DFT results

With r2SCAN+rVV10, we obtain for a hexagonal PdTe(101̄0)/CaFe2O4-type SrY₂O₄(001) stack (remark: this method failed a lab check: work of separation) a work per unit area to separate the interface into two free surfaces of 0.61 J/m^2. Calculations on Mg₄PdZn₂ [R3̄m] (using the Mg₄PdAu₂ cell parameters) with HSE06 hybrid DFT yield a calculated band gap of 0.0 eV.